Simulation summary

Within r2SCAN, HfZnIn [P63/mmc] is found to have a C11 of 190 GPa, a C12 of 78.9 GPa, a C13 of 67.2 GPa, a C33 of 189 GPa and a C44 of 81.7 GPa. FeNi2Ta [P4/mmm] was studied in r2SCAN, where its Im ε_inter at ħω = 0.5 eV equals 44, its Im ε_inter at ħω = 0.75 eV equals 36, its Im ε_inter at ħω = 1 eV equals 32, its Im ε_inter at ħω = 1.25 eV equals 31, its Im ε_inter at ħω = 1.5 eV equals 37 and its Im ε_inter at ħω = 2 eV equals 33. Hg4La3Pd4 [Immm] was studied in PBEsol, where its density of electronic states g(E) within roughly 0.4 eV on either side of the Fermi level equals 0.544 states/eV per atom, its arithmetic mean of the Voigt and Reuss shear moduli equals 19.50 GPa, its Young's modulus E in the Hill approximation equals 54.64 GPa, its Poisson's ratio νH in the Hill approximation equals 0.401, its polycrystalline longitudinal sound velocity equals 3.268 km/s and its transverse elastic wave velocity in the polycrystal equals 1.328 km/s. Within r2SCAN+rVV10, LaZnInSe3 [P21/m] is found to have a number of 5d electrons per lanthanum atom in filled states of 1.8, a number of 4f electrons per lanthanum atom in filled states of 0.2, an occupied La 4f band centre relative to the VBM of -1.50 eV, a number of 3d electrons per zinc atom in filled states of 10, an occupied Zn 3d band centre relative to the VBM of -6.89 eV and a number of 5s electrons per indium atom in filled states of 1.8. CuSc2(P2O7)2 [P21/c] was studied in HSE06, where its calculated lowest direct bandgap equals 4.27 eV. Co7Ni9 [Pm-3m] was studied in r2SCAN, where its number of 3d electrons per cobalt atom in filled states equals 7.7, its centroid of the occupied Co 3d PDOS (EF = 0) equals -2.98 eV, its number of 3d electrons per nickel atom in filled states equals 8.8 and its centroid of the occupied Ni 3d PDOS (EF = 0) equals -2.34 eV. CuZnP2O7 [P-1] was studied in r2SCAN, where its ratio of bulk to shear moduli (K/G) equals 2.36, its longitudinal sound velocity equals 6.83 km/s, its shear-wave speed cs equals 3.55 km/s, its average elastic wave velocity vm equals 3.98 km/s, its Debye temperature θD equals 536 K and its minimum lattice contribution to the thermal conductivity equals 1.6 W/mK. Within r2SCAN with spin–orbit coupling, TaTe4 [P4/mcc] (remark: The undoped crystal's own electrons and holes change the coefficient by 10 μV/K or more up to 10²¹ per cm³ at 300 K, up to 10²¹ at 600 K and up to 10²¹ at 900 K, and the second set's often at heavier doping and lower temperature too. Those values, of which some even have their sign reversed, hang on the overlap, and on giving electrons and holes the same relaxation time. r2SCAN can close a real gap. HSE06 gives these bands no gap) is found to have an intrinsic Seebeck coefficient along the a axis at 300 K of -17 μV/K, an intrinsic Seebeck coefficient along the a axis at 600 K of -31 μV/K, an intrinsic Seebeck coefficient along the a axis at 900 K of -37 μV/K, an intrinsic Scc(300 K) of 3 μV/K, an intrinsic Scc(600 K) of 5 μV/K and an intrinsic Scc(900 K) of 7 μV/K. Within r2SCAN, yttrium replacing barium in Au3Ba2Sb4Sn [C222] (sublattice concentration 1/6) is found to have a density of electronic states g(E) within roughly 0.4 eV on either side of the Fermi level of 0.295 states/eV per atom. Mg2SnGeP4 [I-4] (at 600 K) was studied in r2SCAN, where its κ_lat equals 8.3 W/mK, its κL (isotopically pure) equals 8.5 W/mK, its lattice thermal conductivity of a polycrystal with 100 nm grains equals 4.3 W/mK, its lattice heat diffusivity equals 4.9 mm²/s, its volumetric specific heat at constant volume equals 1.70 MJ/(m³ K) and its heat-capacity-weighted phonon–phonon linewidth in per cent of frequency equals 1.7. C10H16CdN2O4S4 [P-1] was studied in r2SCAN+rVV10 and r2SCAN, where its Frohlich constant for electrons equals 8.67 and its effective longitudinal optical phonon frequency equals 24 meV. Within r2SCAN, Bi2CSr6 [Fm-3m] is found to have a bulk modulus B of 28 GPa. Within r2SCAN+U, BeCrKO3 [P21/m] is found to have an electron m* (∥ b) of 3.9 m0 and an effective mass of electrons in the [101] direction of 7.3 m0. As4BaCaCd4 [Cmmm] was studied in SevenNet-0 (machine-learned potential), where its ΔHf equals -0.5 eV per atom. Within r2SCAN+rVV10, Na2UTi2Te6 [C2/m] is found to have a ΔHf of -1.0 eV per atom. ordered Hf0.5Zr1.5Pd [P4mm] was studied in r2SCAN, where its ΔHf equals -0.5 eV per atom.